Calculated properties

Formula, Symmetry, Method, Remark, Result
AgCu5, "Amm2, orthorhombic", PET-OMAD-S (machine-learned potential), -, cell volume V 147.8 Å³; number of atoms in the cell 12
CrHfVO6, "P42nm, tetragonal", r²SCAN+U, -, conventional cell volume 192.1 Å³; number of formula units Z 2
SrCdSb2O7, "Imma, orthorhombic", HSE06, -, unit cell volume 567.2 Å³; number of atoms in the cell 44
Ti13Se12S14, P-3m1, r²SCAN+rVV10, -, volume of the conventional unit cell (Z = 1) 796.4 Å³
Sc2HfCdC, "P4/mmm, tetragonal", LDA, -, conventional cell volume (5 atoms) 87.69 Å³
ZrMoSi, "P-62m, hexagonal", r2SCAN, -, volume of the unit cell (9 atoms) 151.3 Å³
ordered W0.5Mo0.5Se0.25Te1.75, "P3m1, trigonal", rev-vdW-DF2, -, volume of the unit cell (12 atoms) 297.0 Å³; volume per atom 24.75 Å³
In4SbAs3, "P-43m, cubic", revTPSS, -, unit cell volume 241.7 Å³; number of formula units Z 1
Bi3SbS8, Cm, rev-vdW-DF2, -, conventional cell volume (24 atoms) 571.3 Å³; volume per atom 23.80 Å³
fluorite-type germanium dioxide, -, MACE-MPA-0 (machine-learned potential), -, unit cell volume (12 atoms) 111.9 Å³
Al3AsSb2, "Imm2, orthorhombic", PBEsol, -, volume of the conventional unit cell 323.0 Å³; number of atoms in the cell 12
InB4P5, "R3m, rhombohedral", HSE06, -, unit cell volume (hexagonal axes) 416.2 Å³; number of atoms in the cell 30
Ti4VAl10Ge5, "I4/m, tetragonal", r2SCAN, -, unit cell volume 613.2 Å³; number of formula units Z 2; volume per atom 15.33 Å³
CeAmSe3, "Cmcm, orthorhombic", r²SCAN+rVV10, -, unit cell volume 555.6 Å³; number of formula units Z 4
Ca2PdAu, Fm-3m, r2SCAN, -, unit cell volume 362.4 Å³; number of formula units Z 4; volume per atom 22.65 Å³
Zn2MgWO6, P21/c, PBEsol, -, volume of the conventional unit cell (20 atoms) 206.4 Å³; volume per atom 10.32 Å³
LiLa2Ir3, "R-3m, rhombohedral", PBE, -, conventional cell volume (hexagonal axes) 341.3 Å³; number of formula units Z 3
CsNb3O8, "Cmcm, orthorhombic", r2SCAN, -, cell volume (Z = 4) 788.2 Å³
Lu3Fe6Ni2Al, "P63/mmc, hexagonal", PBE, -, volume of the conventional unit cell (24 atoms) 352.6 Å³
FeGeO3, Pmma, r²SCAN+U, -, unit cell volume 120.8 Å³; number of formula units Z 2; volume per atom 12.08 Å³
SrS3 (strontium trisulfide), "P-421m, tetragonal", r²SCAN+rVV10, -, cell volume 176.6 Å³; number of atoms in the cell 8
Dy2Se2S, "Pnma, orthorhombic", r²SCAN+rVV10, -, unit-cell volume 463.6 Å³; number of formula units Z 4
GaNbC2, "P63mc, hexagonal", MACE-MPA-0 (machine-learned potential), doubtful: it relaxed to a cell whose proportions differ from the given one's by over 8%, volume of the unit cell 103.2 Å³; number of formula units Z 2; volume per atom 12.90 Å³
ScAgGa, "P-6m2, hexagonal", r2SCAN, -, volume of the conventional unit cell 55.11 Å³; number of formula units Z 1
Sr2Ir2AlSi, P4mm, HSE06, -, volume of the unit cell 142.6 Å³; number of formula units Z 1
MoTa4NbC6, "P3m1, trigonal", PET-MAD-S 1.6 (machine-learned potential), -, unit cell volume 132.2 Å³; number of formula units Z 1
B2 LaAg, -, revPBE+D3, -, cell volume V 52.64 Å³; number of atoms in the cell 2; volume per atom 26.32 Å³
CaYFeNbO6, "P21, monoclinic", r2SCAN, -, cell volume 237.6 Å³; number of atoms in the cell 20; volume per atom 11.88 Å³
Sc2ZnS, "Cmcm, orthorhombic", r2SCAN, -, volume of the conventional unit cell (16 atoms) 295.7 Å³; volume per atom 18.48 Å³
Hg5Se2Te3, "I-4m2, tetragonal", PBEsol, -, unit-cell volume 643.9 Å³; number of formula units Z 2
LaNi2H5, "Cmm2, orthorhombic", r2SCAN, -, conventional cell volume (Z = 2) 149.9 Å³
Ti2Co3RhIn2, "P4/nmm, tetragonal", r2SCAN, -, unit-cell volume (Z = 2) 230.4 Å³